When GaI3O9 (space group P63) is calculated with SevenNet-0 (machine-learned potential), the conventional cell volume is 400.5 Å³ and the number of atoms in the cell is 26.
We ran DFT (r2SCAN) on orthorhombic La₂Mn₂Rh₃B₄ (space group Fmmm, orthorhombic) and found that its conventional cell volume is 614.9 Å³ and its number of formula units Z is 4.